r²SCAN+rVV10 with HSE06 band edges predicts that the point defect Hᵢ in V₂O₅ in No. 62 has a transition level above valence band (+1/0) of 2.69 eV and a transition level below conduction band (+1/0) of 0.87 eV. r²SCAN predicts that Ni₂Zn₃Ge in No. 227 has a mean linear thermal expansion (100 K) of 11.2 ppm/K, a mean linear thermal expansion (200 K) of 15.0 ppm/K, a mean linear thermal expansion (300 K) of 16.0 ppm/K, a mean linear thermal expansion (400 K) of 16.4 ppm/K, a mean linear thermal expansion (500 K) of 16.6 ppm/K and a mean linear thermal expansion (700 K) of 16.8 ppm/K. r²SCAN predicts that MgCo₂Si in No. 123 has a field gradient Vzz (Mg) of 0.48 ×10²¹ V/m², a field gradient's asymmetry (Mg) of 0.00, a quadrupole coupling size (Mg) of 2.32 MHz, a highest NQR line (Mg) of 0.695 MHz, a field gradient Vzz (Co) of 0.90 ×10²¹ V/m² and a field gradient's asymmetry (Co) of 0.00. r²SCAN gives cubic TmH₂ a nearest neighbours (Tm–H) of 2.19 Å. r²SCAN+U predicts that a (111) slab of Sc₂CrF₈ in No. 12 (F termination above F and F) has a surface energy of 0.28 J/m². r²SCAN gives YMg₄Ni in No. 51 a shear modulus of 28.3 GPa, a Young's modulus of 72.0 GPa, a Poisson ratio of 0.27, a density of 3.16 g/cm³, a hydrostatic bulk modulus of 52.2 GPa and a universal anisotropy index of 2.6. r²SCAN with HSE06 band edges predicts that the point defect Pb_Bi in Bi₁₂SiO₂₀ in No. 197 (remark: further charges may be stable) has a transition level above valence band (+1/-1) of 0.89 eV and a transition level below conduction band (+1/-1) of 2.72 eV. DFT-LDA predicts that Hg₃GeO₄ in No. 1 (biaxial ε_∥ = +1.5%, (100) plane) has an electron effective mass of 0.62 electron masses. r²SCAN+rVV10 predicts that BaTbAgTe₃ in No. 63 has a vibrational free energy (50 K) of 15 meV/atom, a vibrational free energy (100 K) of 7 meV/atom, a vibrational free energy (200 K) of -25 meV/atom, a vibrational free energy (298 K) of -69 meV/atom, a vibrational free energy (600 K) of -249 meV/atom and a vibrational free energy (1000 K) of -547 meV/atom. r²SCAN gives Rb₂K₂RhO₄ in No. 12 an electron mass (at 4° from the normal to the ab plane) of 5.7 m_e and an electron mass (at 4° from a) of 31 m_e. r²SCAN+rVV10 gives a LuMg(110) [Pm-3m]/BaMg₂Sb₂(0001) [P-3m1] junction (remark: this method failed a lab check: work of separation) a work of separation of 1.18 J/m². DFT-LDA gives Pb₆SiO₈ in No. 216 an electron effective mass of 0.41 electron masses. r²SCAN gives CaCN₂ in No. 166 (for T = 600 K) a frequency below which heat is carried (50%) of 120 cm-1 and a frequency below which heat is carried (90%) of 221 cm-1. r²SCAN+rVV10 predicts that C₇H₈CuN₄S₂ in No. 2 has an electron mass (at 2° from c) of 7.7 m_e and an electron mass (at 6° from the normal to the ac plane) of 40 m_e. r²SCAN predicts that MoSi2-type Au2Al in I4/mmm (remark: metallic, and in good metals electrons carry most of the heat) has a bulk over shear modulus of 4.97, a longitudinal sound speed of 3.66 km/s, a transverse sound speed of 1.46 km/s, a mean sound speed of 1.65 km/s, a Debye temperature of 193 K and a minimum lattice thermal conductivity of 0.57 W/(m K). r²SCAN gives La2PdPt4Si3 in P-4m2 a volume of 18.7 Å³ per atom.